DFT results

r2SCAN run on Mg3CdS4 [P-43m] finished: volume of the conventional unit cell (8 atoms) = 186.6 Å³, volume per atom = 23.32 Å³
rev-vdW-DF2 run on LiAg2PCl6 [R3] finished: volume of the conventional unit cell (hexagonal axes, 30 atoms) = 953.5 Å³